r2SCAN meta-GGA predicts that orthorhombic Mg₂Pt₄Ga₃ (Cmce) has a cell volume V of 595.1 Å³, a number of formula units Z of 4 and a volume per atom of 16.53 Å³.
r2SCAN+rVV10 gives orthorhombic CaPdGa₂ (Cmcm) a volume of the conventional unit cell of 298.2 Å³ and a number of formula units Z of 4.